First-principles data

According to r2SCAN+U, Ra2TaMoO6 (Fm-3m) has a volume of the conventional unit cell of 576.8 Å³ and a number of formula units Z of 4.
According to N12, PbHSeBr (P63mc) has a unit cell volume (Z = 2) of 231.8 Å³.
According to SevenNet-l3i5 (machine-learned potential), InAu2Sb (P4/mmm) has a unit cell volume (4 atoms) of 96.13 Å³.
At the DFT-PBEsol level, the cadmium mercury selenide CdHgSe2 (P-4m2) shows a unit cell volume of 114.1 Å³, a number of atoms in the cell of 4 and a volume per atom of 28.53 Å³.
At the DFT-HSE06 level, NbRuFeIn (F-43m) shows a unit cell volume (Z = 4) of 240.2 Å³.
According to r2SCAN+U+rVV10, antifluorite Rb2O has a unit cell volume (12 atoms) of 299.6 Å³ and a volume per atom of 24.97 Å³.
According to DFT-PBEsol, the indium aluminum nitride InAlN2 (P3m1) has a unit-cell volume of 51.61 Å³, a number of formula units Z of 1 and a volume per atom of 12.90 Å³.
According to PET-OMat-S (machine-learned potential), the Ti-Ru-Ni-Al compound Ti2RuNiAl2 (P-6m2) has a cell volume V of 87.17 Å³, a number of formula units Z of 1 and a volume per atom of 14.53 Å³.
According to DFT-r2SCAN, ZrTiMo2Si4 (Pmm2) has a volume of the unit cell of 126.2 Å³ and a number of formula units Z of 1.
According to r2SCAN+D3(BJ), CuC2NH2Br (P-1) has a unit cell volume of 185.9 Å³ and a number of formula units Z of 2.
According to DFT-r2SCAN, the Ti-Nb-Mo-Ni compound Ti4NbMoNi2 (P4/mmm) has a volume of the unit cell (Z = 1) of 119.3 Å³.
At the DFT-r2SCAN level, the Mo-Ru-Ni compound MoRu2Ni (P4/mmm) shows a cell volume V of 53.07 Å³ and a number of formula units Z of 1.
At the DFT-PBE level, the Gd-Cu-Pb compound GdCuPb (P63/mmc) shows a unit cell volume of 141.3 Å³ and a number of atoms in the cell of 6.
According to r2SCAN+U, the copper mercury oxide CuHg3O4 (C2/c) has a unit cell volume of 496.6 Å³, a number of formula units Z of 4 and a volume per atom of 15.52 Å³.
According to DFT-r2SCAN, the calcium uranium oxide Ca2UO5 (P21/c) has a unit-cell volume of 466.2 Å³ and a number of atoms in the cell of 32.
According to PET-OMat-S (machine-learned potential), the Mn-Ni-Co compound MnNi2Co (P3m1) has a unit-cell volume of 43.13 Å³ and a number of formula units Z of 1.
According to r2SCAN+rVV10, Hg2SbI (I-42d) has a unit cell volume (16 atoms) of 605.9 Å³ and a volume per atom of 37.87 Å³.
According to DFT-PBEsol, the niobium zirconium tantalum silicide NbZrTa2Si8 (Amm2) has a unit cell volume (24 atoms) of 361.9 Å³ and a volume per atom of 15.08 Å³.
At the MS2 level, CaCP2 (R-3m) shows a volume of the conventional unit cell (hexagonal axes) of 324.9 Å³, a number of atoms in the cell of 12 and a volume per atom of 27.08 Å³.
According to SevenNet-0 (machine-learned potential), AgGeSiAs2P (P1) (remark: doubtful: it relaxed to a cell whose proportions differ from the given one's by over 8%) has a unit cell volume of 135.4 Å³ and a number of formula units Z of 1.
According to OFR2, CaAgZnSi2 (I-4m2) has a cell volume (Z = 2) of 180.6 Å³.
At the DFT (LDA) level, As3P (R-3m) shows a volume of the conventional unit cell (hexagonal axes) of 466.2 Å³, a number of formula units Z of 6 and a volume per atom of 19.42 Å³.
According to PBE+rVV10L, SnSi3Ge4 (P-43m) has a volume of the conventional unit cell (8 atoms) of 189.5 Å³.
At the r2SCAN+D3(BJ) level, V5S4Se6 (P3m1) shows a conventional cell volume of 277.4 Å³ and a number of atoms in the cell of 15.
At the HSE06+D3 level, the samarium indium sulfide SmInS3 (Pnma) shows a unit cell volume of 409.6 Å³ and a number of formula units Z of 4.
At the MACE-MPA-0 (machine-learned potential) level, the hafnium zirconium oxide HfZr3O8 (C222) shows a volume of the unit cell of 355.6 Å³ and a number of atoms in the cell of 24.
At the r2SCAN+rVV10 level, the lithium radium bismuth selenide LiRaBiSe3 (P21/m) shows a cell volume of 352.7 Å³ and a number of atoms in the cell of 12.
According to DFT-r2SCAN, the cesium potassium palladium hydride CsKPdH2 (I4mm) has a conventional cell volume (Z = 2) of 246.5 Å³.
According to SevenNet-0 (machine-learned potential), the iron niobium oxide FeNbO4 (Cmmm) (remark: not the ground state) has a conventional cell volume of 139.2 Å³ and a number of formula units Z of 2.
According to DFT-r2SCAN, Ti6BSe2 (P-62m) has a conventional cell volume (9 atoms) of 132.5 Å³.
At the DFT-PBEsol level, the gallium oxide Ga2O (P63mc) shows a cell volume V of 95.54 Å³ and a number of formula units Z of 2.
At the DFT-r2SCAN level, the La-Ni-Ag compound LaNiAg (Cmcm) shows a unit cell volume of 255.0 Å³ and a number of atoms in the cell of 12.